Simulation summary

1. Ni3Zn in I4/mmm: SevenNet-l3i5 (machine-learned potential) unit cell volume 182.3 Å³, number of formula units Z 4
2. Pb$_{2}$TeS in P4/mmm: SevenNet-l3i5 (machine-learned potential) unit-cell volume (4 atoms) 126.1 Å³
3. Ta5W4B2 in P4/mbm: r2SCAN meta-GGA cell volume (Z = 4) 654.7 Å³, volume per atom 14.88 Å³
4. sodium tantalate in R3c: DFT (PBEsol) unit cell volume (hexagonal axes) 356.6 Å³, number of atoms in the cell 30
5. CuHgPCl in C2/m: r2SCAN+rVV10 volume of the unit cell (Z = 4) 437.6 Å³
6. 3C-SiC in F-43m: DFT-LDA cell volume V (Z = 4) 82.07 Å³
7. cubic lithium bismuthide: r2SCAN+D3(BJ) conventional cell volume 292.0 Å³, number of atoms in the cell 16, volume per atom 18.25 Å³
8. Mg2RhB2 in Immm: r2SCAN meta-GGA cell volume V 119.5 Å³, number of atoms in the cell 10, volume per atom 11.95 Å³